First-principles data

| Crystal | Symmetry | Functional | Result |
|---|---|---|---|
| Sc4AlInN6 | Pm | DFT-r2SCAN | volume of the conventional unit cell 133.3 Å³; number of atoms in the cell 12 |
| Ru2AuGa4 | I4/mmm | PET-OMat-S (machine-learned potential) | unit cell volume 229.3 Å³; number of formula units Z 2 |
| CaMgS2 | P4/mmm | PET-MAD-S 1.6 (machine-learned potential) | unit cell volume 82.37 Å³; number of formula units Z 1 |
| TaNb | Pm-3m | DFT-PBE | cell volume 36.51 Å³; number of atoms in the cell 2; volume per atom 18.26 Å³ |
| HgLiTe | Pnma | DFT-PBEsol | conventional cell volume 279.3 Å³; number of atoms in the cell 12; volume per atom 23.28 Å³ |
| rock-salt silver fluoride | Fm-3m | SCAN | volume of the unit cell (8 atoms) 118.8 Å³; volume per atom 14.85 Å³ |
| AgScTe2 | P-3m1 | r2SCAN+rVV10 | conventional cell volume (4 atoms) 104.0 Å³ |
| IrAgCuGa | F-43m | DFT-HSE06 | unit cell volume 227.2 Å³; number of atoms in the cell 16; volume per atom 14.20 Å³ |
| RbTlSe | R3m | PET-OMAD-S (machine-learned potential) | volume of the conventional unit cell (hexagonal axes) 324.9 Å³; number of atoms in the cell 9 |
| Li4Cl3F | Pm-3m | DFT-PBEsol | cell volume V (8 atoms) 118.1 Å³; volume per atom 14.77 Å³ |
| Mg5Cd3Hf3SnO16 | P1 | r2SCAN+rVV10 | unit cell volume (28 atoms) 346.9 Å³ |
| AlBN2 | Pmn21 | BEEF-vdW | unit-cell volume 65.31 Å³; number of formula units Z 2; volume per atom 8.164 Å³ |
| SrCa3Hf4O12 | Pm | r2SCANh | volume of the unit cell (20 atoms) 257.8 Å³; volume per atom 12.89 Å³ |
| Pb2In3SbS8 | R3m | r2SCAN+rVV10 | volume of the conventional unit cell (hexagonal axes, 42 atoms) 1130 Å³; volume per atom 26.90 Å³ |
| Rb4WO5 | I4 | DFT-PBEsol | unit-cell volume (20 atoms) 397.7 Å³ |
| Sc2Ga | P63/mmc | DFT-r2SCAN | cell volume 122.0 Å³; number of atoms in the cell 6; volume per atom 20.33 Å³ |